DFT results

Electrons in AgScV2O7 [C2] was studied in r2SCAN+SOC, where its maximum power factor divided by relaxation time at 300 K equals 13 ×10¹⁰ W/(m K² s), its maximum power factor divided by relaxation time at 600 K equals 23 ×10¹⁰ W/(m K² s) and its maximum power factor divided by relaxation time at 900 K equals 24 ×10¹⁰ W/(m K² s).
Ge(PO4)(OH) [P21/c] was studied in DFT (r2SCAN), where its heat of formation equals -1.93 eV/atom.
Within r2SCAN+rVV10, K4AgPu3S8 [C2/m] is found to have an electronic density of states at the Fermi level N(EF) of 0.49 per eV per atom.
YAlC [Cmcm] was studied in r2SCAN+rVV10, where its yttrium 4d density of states at the Fermi energy per eV per yttrium atom equals 0.16, its aluminum 3p density of states at the Fermi energy per eV per aluminum atom equals 0.076 and its carbon 2p density of states at the Fermi energy per eV per carbon atom equals 0.093.
IrCo3 [Imm2] was studied in DFT (PBEsol), where its mean atomic volume equals 11.5 A^3/atom.
CaFeGe2O6 [C2/c] was studied in DFT (PBEsol), where its magnetic moment equals 0.40 μB per atom.
Cu2WS4 on antimonene was studied in r2SCAN+rVV10 with HSE06 band edges (remark: this method failed a lab check: barrier for holes), where its band offset VBM(bottom layer) − VBM(top layer) equals 1.350 eV.
LiBa4CuC2O10 [I-42m] (+1.5% uniaxial strain along [100]) was studied in DFT (r2SCAN), where its lowest optical-branch frequency at the BZ center (negative for an imaginary mode) equals 44.62 cm-1.
Within DFT (r2SCAN), BaLa2ScO5 [Immm] is found to have an abs. cross section per particle volume (small sphere in water, 400–700 nm) of 7.8 μm²/μm³ and an abs. cross section per particle volume (small sphere in water, 700–1350 nm) of 10 μm²/μm³.
Within r2SCAN+rVV10 with HSE06 band edges, Ba on Cs's site in CsHoCdTe3 [Cmcm] (in the growth that favours it most) is found to have a charge-state +1 formation energy (EF at the VB maximum) of -0.42 eV, a charge-state 0 formation energy (EF at the VB maximum) of 1.64 eV and a charge-state -1 formation energy (EF at the VB maximum) of 3.38 eV.
Within r2SCAN with HSE06 band edges, nitrogen-site carbon (C_N) in Zr3O3N2 [Cm] (site 2a at 0.09 0 0.18, in the growth that favours it most) (remark: further charges may be stable) is found to have a charge-state +1 formation energy (EF at the VB maximum) of 2.29 eV, a charge-state 0 formation energy (EF at the VB maximum) of 3.48 eV and a charge-state -1 formation energy (EF at the VB maximum) of 4.76 eV.
Within DFT (r2SCAN), Rh4InGa3 [I4/mmm] is found to have an abs. cross section per particle volume (small sphere in water, 400–700 nm) of 16 μm²/μm³ and an abs. cross section per particle volume (small sphere in water, 700–1350 nm) of 6.6 μm²/μm³.
Rb2PbGeI6 [Fm-3m] was studied in r2SCAN+rVV10, where its electron effective mass mn* (density of states) equals 0.71 m_e, its effective density of states in the conduction band at 300 K equals 1.5e+19 cm^-3, its energy offset of the second conduction band from the first equals 0.00 eV, its hole effective mass equals 0.099 m_e, its m*_DOS,h equals 0.090 m_e and its effective density of states in the valence band at 300 K equals 6.8e+17 cm^-3.
Within AM05, KRuBi2O6 [R3] is found to have a magnetic moment of 0.10 μB per atom.
Na3PdGa3O8 [R-3m] was studied in DFT (r2SCAN), where its O 2p orbital occupancy per atom equals 5.0 and its occupied O 2p band centre relative to the VBM equals -2.33 eV.
Within DFT (r2SCAN), CaYRu2Si4 [Pm] is found to have a calcium 3d density of states at the Fermi energy per eV per calcium atom of 0.24, an yttrium 4d density of states at the Fermi energy per eV per yttrium atom of 0.49, a ruthenium 4d density of states at the Fermi energy per eV per ruthenium atom of 0.44 and a silicon 3p density of states at the Fermi energy per eV per silicon atom of 0.17.
Fm-3m Pt(100) on C2/c MgGeO3(110) was studied in r2SCAN+rVV10, where its minimum interfacial distance equals 2.08 Å and its interface dipole potential step ΔV equals 0.903 eV.
Within DFT (r2SCAN), RbH2PO3Se [Cm] is found to have an electron effective mass at 13° from the c axis of 0.35 m_e and an electron mass transverse to that direction of 0.51 m_e.
The (10-1) surface of Ca6Sb3P [P21/c] (ending in Ca over Ca and Ca) was studied in r2SCAN+rVV10, where its Δz of surface Ca (positive away from the slab center) equals -0.40 Å.
LaPd2BiAs [P4/nmm] was studied in DFT (r2SCAN), where its interband part of Im ε(ω) at a photon energy of 0.5 eV equals 54, its interband part of Im ε(ω) at a photon energy of 0.75 eV equals 46, its interband part of Im ε(ω) at a photon energy of 1 eV equals 34, its interband part of Im ε(ω) at a photon energy of 1.25 eV equals 21, its interband part of Im ε(ω) at a photon energy of 1.5 eV equals 13 and its interband part of Im ε(ω) at a photon energy of 2 eV equals 16.
Within DFT (r2SCAN), Y4Ga3Si [Pmm2] is found to have a mean Y Bader volume of 17.7 Å3, a mean Ga Bader volume of 28.7 Å3 and a mean Si Bader volume of 29.7 Å3.
Within r2SCAN+rVV10 with HSE06 band edges, the hydrogen interstitial (H_i) in Zn3BeTe4 [P-43m] is found to have a (1-/1+) thermodynamic transition level above the valence band edge of 0.83 eV and a (1-/1+) thermodynamic transition level below the conduction band edge of 1.95 eV.
Within r2SCAN with HSE06 band edges, a titanium vacancy defect (Vac_Ti) in Ca4TiN4 [P-1] is found to have an unpaired electron count at charge -2 of 0.00 and an unpaired electron count at charge -4 of 0.00.
Within DFT (r2SCAN), MgZn2F6 [P-31m] (at 600 K) is found to have a frequency at 50% cumulative lattice thermal conductivity for 100 nm grains of 84 cm-1 and a frequency at 90% cumulative lattice thermal conductivity for 100 nm grains of 289 cm-1.